Simulation summary

tetragonal AuPt (space group P4/mmm)
functional: EAM (force field)
conventional cell volume (Z = 1): 34.09 Å³

trigonal Nb₃S₄Se₄Ta (space group P3m1)
functional: GFN1-xTB (tight binding)
conventional cell volume: 202.7 Å³
number of atoms in the cell: 12

hexagonal SrSi₂ (strontium disilicide) (space group P6/mmm)
functional: MACE-MPA-0 (machine-learned potential)
conventional cell volume: 68.87 Å³
number of atoms in the cell: 3

BaGe3 (space group P63/mmc)
functional: r²SCAN
conventional cell volume: 206.4 Å³
number of formula units Z: 2

monoclinic Cd₂PSb₃Sn₂ (space group C2)
functional: MS-PBEl
conventional cell volume: 521.5 Å³
number of formula units Z: 2
volume per atom: 32.60 Å³

triclinic C₁₀H₈BI₂N₂ (space group P1̄)
functional: r2SCAN+D3(BJ)
conventional cell volume: 589.3 Å³
number of formula units Z: 2

tetragonal MoO₆W (space group P4/mmm)
functional: GGA-PBE
conventional cell volume: 112.1 Å³
number of formula units Z: 1
volume per atom: 14.01 Å³

orthorhombic Cl₃NaZn (space group Cmc2₁)
functional: PET-MAD-S 1.6+D3(BJ) (machine-learned potential)
conventional cell volume: 480.8 Å³
number of formula units Z: 4
volume per atom: 24.04 Å³